Computed values

Task: estimate the r2SCAN result for LaIrGa (space group P6₃/mmc).
Answer: electrons per atom (filled shells, La 5d) 2.0, band centre from the Fermi level (filled shells, La 5d) -2.67 eV, electrons per atom (filled shells, La 4f) 0.2, band centre from the Fermi level (filled shells, La 4f) -1.88 eV, electrons per atom (filled shells, Ir 5d) 8.1 and band centre from the Fermi level (filled shells, Ir 5d) -2.47 eV

Task: estimate the r2SCAN+rVV10 result for Ba₂In₃Bi₂ (space group C2/m) (remark: metallic, and in good metals electrons carry most of the heat).
Answer: bulk over shear modulus 2.78, longitudinal sound speed 2.53 km/s, transverse sound speed 1.25 km/s, mean sound speed 1.40 km/s, Debye temperature 128 K and minimum lattice thermal conductivity 0.26 W/(m K)